Calculated properties

Task: estimate the r2SCAN meta-GGA result for Y2S3 (Pnma).
Answer: Y phonon band center 147 cm-1 and S phonon band center 236 cm-1

Task: estimate the r2SCAN meta-GGA result for TiAsTe (Immm, No. 71).
Answer: arithmetic mean of the phonon frequencies 175 cm-1, Debye temperature θD from the average phonon frequency 335 K, largest phonon band gap 13 cm-1, zero-point vibrational energy 32.5 meV atom⁻¹ and mass-specific isochoric heat capacity at 298 K 0.280 J/(g K)

Task: estimate the r2SCAN+U result for MgMnInO4 (P4_122, No. 91).
Answer: Mg phonon band center 333 cm-1, Mn phonon band center 283 cm-1, In phonon band center 169 cm-1 and O phonon band center 441 cm-1

Task: estimate the r2SCAN meta-GGA result for Heusler Co2TiGa.
Answer: Co phonon band center 209 cm-1, Ti phonon band center 259 cm-1 and Ga phonon band center 194 cm-1

Task: estimate the r2SCAN meta-GGA result for Ca2CuZn2P3 (P6_3/mmc, No. 194).
Answer: Ca phonon band center 179 cm-1, Cu phonon band center 150 cm-1, Zn phonon band center 137 cm-1 and P phonon band center 267 cm-1

Task: estimate the r2SCAN meta-GGA result for CdBeS2 (P-4m2, No. 115).
Answer: Cd phonon band center 107 cm-1, Be phonon band center 430 cm-1 and S phonon band center 267 cm-1

Task: estimate the r2SCAN+U result for Ba3Co2RuO9 (Cm, No. 8).
Answer: Ba phonon band center 99 cm-1, Co phonon band center 327 cm-1, Ru phonon band center 264 cm-1 and O phonon band center 405 cm-1

Task: estimate the r2SCAN+U+rVV10 result for MoO(PO4) (P4/n).
Answer: Mo phonon band center 278 cm-1, P phonon band center 645 cm-1 and O phonon band center 515 cm-1